Computed values

PET-OMat-S (machine-learned potential) run on Ga2B2NP3 [P3m1] finished: unit cell volume = 114.5 Å³, number of formula units Z = 1
PET-OMAD-S+D3(BJ) (machine-learned potential) run on Zn₃Cd₄Se₇ [Imm2, No. 44] finished: unit cell volume (28 atoms) = 691.6 Å³
r²SCAN+rVV10 run on BeBrF [C2/c] finished: unit cell volume (Z = 8) = 490.1 Å³
r²SCAN+rVV10 run on SnAu₂MgS₄ [I4̄2m, No. 121] finished: unit cell volume = 370.4 Å³, number of atoms in the cell = 16
r2SCAN meta-GGA run on Zn₄CuIr₃ [Cmmm, No. 65] finished: unit cell volume (Z = 2) = 214.5 Å³
r²SCAN+D3(BJ)-ATM run on Ga₄ZnMgO₈ [R3m, No. 160] finished: unit cell volume (hexagonal axes) = 426.6 Å³, number of formula units Z = 3
r2SCAN meta-GGA run on InPtY [P6̄2m, No. 189] finished: unit cell volume = 195.1 Å³, number of formula units Z = 3
rVV10 run on ZrTeFI [Pm, No. 6] finished: unit cell volume = 205.8 Å³, number of formula units Z = 2, volume per atom = 25.73 Å³
PET-OMat-S (machine-learned potential) run on Ta₂Si [P6₃/mmc, No. 194] finished: unit cell volume = 98.39 Å³, number of atoms in the cell = 6, volume per atom = 16.40 Å³
SevenNet-l3i5 (machine-learned potential) run on Al₄Ni₃Ag [Cmmm, No. 65] (remark: doubtful: it relaxed to a cell whose proportions differ from the given one's by over 8%) finished: unit cell volume (16 atoms) = 210.4 Å³
r2SCAN meta-GGA run on Bi₂Zn₂NaK [P4mm, No. 99] finished: unit cell volume = 173.7 Å³, number of atoms in the cell = 6, volume per atom = 28.95 Å³
GGA-PBEsol run on AuCuIn4 [I422] finished: unit cell volume (12 atoms) = 245.0 Å³, volume per atom = 20.42 Å³
r2SCAN meta-GGA run on NbTi₅N₄ [Pmmm, No. 47] finished: unit cell volume = 115.1 Å³, number of atoms in the cell = 10, volume per atom = 11.51 Å³
MACE-MPA-0 (machine-learned potential) run on Al₃Co₃WTa [Pmm2, No. 25] finished: unit cell volume = 108.1 Å³, number of atoms in the cell = 8, volume per atom = 13.51 Å³
PET-OMat-S (machine-learned potential) run on MgCuCr4Se8 [F-43m] finished: unit cell volume (56 atoms) = 1187 Å³
GGA-PBE run on GaAl₃P₂N₂ [Cmc2₁, No. 36] finished: unit cell volume = 488.4 Å³, number of formula units Z = 4
PET-OMAD-S (machine-learned potential) run on InSc₃N₄ [R3̄m, No. 166] finished: unit cell volume (hexagonal axes) = 275.9 Å³, number of formula units Z = 3
HSE06+D3 run on PbSb₂Te₄ [R3̄m, No. 166] finished: unit cell volume (hexagonal axes, Z = 3) = 652.7 Å³
DFT-LDA run on Ag2InGa [P4/mmm] finished: unit cell volume = 71.12 Å³, number of atoms in the cell = 4
PET-MAD-S 1.6 (machine-learned potential) run on LiSbS₂ [I4₁/amd, No. 141] finished: unit cell volume = 324.0 Å³, number of formula units Z = 4
r2SCAN meta-GGA run on Au₂LaGe₂ [I4/mmm, No. 139] finished: unit cell volume = 209.7 Å³, number of atoms in the cell = 10
GGA-PBEsol run on WZrN [Imma, No. 74] finished: unit cell volume (12 atoms) = 159.4 Å³
GGA-PBEsol run on Y2Ni2Al3Ga [Cm] finished: unit cell volume (16 atoms) = 275.0 Å³
r2SCAN meta-GGA run on PdAu3F9 [Cc] finished: unit cell volume (52 atoms) = 810.7 Å³, volume per atom = 15.59 Å³